DFT results

r²SCAN predicts that Au2 Ga3 La1 (C2/m) has a width of hyperbolic range of 0.00 eV and a mean interband ε2 from 800 to 2500 nm of 42.
r²SCAN gives Au1 Mg4 Pt1 (R-3m) a width of hyperbolic range of 0.00 eV and a mean interband ε2 from 800 to 2500 nm of 28.
r²SCAN predicts that Mg6Al7 (R-3m) has a width of hyperbolic range of 0.00 eV and a mean interband ε2 from 800 to 2500 nm of 86.
r²SCAN predicts that Al (I4/mmm) has a width of hyperbolic range of 0.00 eV and a mean interband ε2 from 800 to 2500 nm of 38.
r²SCAN gives Ag2 Bi1 Y5 (I4/mcm) a width of hyperbolic range of 0.00 eV and a mean interband ε2 from 800 to 2500 nm of 36.
r²SCAN predicts that LiSrSnN (I4mm) has a width of hyperbolic range of 1.31 eV and a mean interband ε2 from 800 to 2500 nm of 8.5.
r²SCAN gives Cu5 Ga7 Mg1 (Imm2) a width of hyperbolic range of 0.00 eV and a mean interband ε2 from 800 to 2500 nm of 84.
r²SCAN gives Cl2 Cu4 La5 O4 P4 (I4/mmm) a width of hyperbolic range of 0.54 eV and a mean interband ε2 from 800 to 2500 nm of 4.8.
r²SCAN predicts that Ga7 Pt4 Y3 (C2/m) has a width of hyperbolic range of 0.00 eV and a mean interband ε2 from 800 to 2500 nm of 48.
r²SCAN predicts that YAu4GaAl2 (R-3m) has a width of hyperbolic range of 0.00 eV and a mean interband ε2 from 800 to 2500 nm of 40.
r²SCAN gives Nb4 Rh1 Ta4 (I4/mmm) a width of hyperbolic range of 0.00 eV and a mean interband ε2 from 800 to 2500 nm of 54.
r²SCAN gives Au4 Ca2 In1 Zn3 (P-4m2) a width of hyperbolic range of 0.00 eV and a mean interband ε2 from 800 to 2500 nm of 50.
r²SCAN gives Li2IrPdN (P4/mmm) a width of hyperbolic range of 0.00 eV and a mean interband ε2 from 800 to 2500 nm of 15.